First-principles data

Crystal & Space group & Case & Functional & Result \\
\hline
Sc$_{3}$Mn$_{2}$Si$_{3}$ & Cmcm & double counting: fixed, kelvin: 600 & PBEsol+DMFT at 600 K with a fixed double counting, paramagnetic & DMFT-calculated electronic gap of the paramagnet 0.0 eV; maximum single-axis long-lived local moment of the paramagnetic phase from DMFT 2.2 μ_B; largest unscreened (instantaneous) local moment along one axis within DMFT 2.80 μ_B \\
NaSn2Sb2 & P-3m1 & - & r²SCAN & crystallographic density D$_{x}$ 5.26 g/cc; cohesive energy 2.67 eV per atom; DOS at the Fermi level 0.27 per eV per atom \\